DFT results

- Ba2CdTe3 (space group #62): r2SCAN+rVV10 shear modulus 17 GPa, Young's modulus 45 GPa
- Sr2Zn3As2O2 (space group #139): r²SCAN shear modulus 46.6 GPa, Young's modulus 116 GPa, Poisson ratio 0.24, density 5.81 g/cm³, hydrostatic bulk modulus 70.8 GPa, universal anisotropy index 0.33